## HfLaGe in Fmmm, #69
PBEsol results
unit-cell volume (24 atoms): 578.1 Å³

## hcp vanadium in P63/mmc, #194
revTPSS results
cell volume V (2 atoms): 26.89 Å³

## ZnB4Ge in Pmmm
PET-OMat-S (machine-learned potential) results
cell volume (6 atoms): 58.77 Å³

## rock-salt titanium nitride in Fm-3m, #225
AM05 results
volume of the conventional unit cell: 74.19 Å³
number of atoms in the cell: 8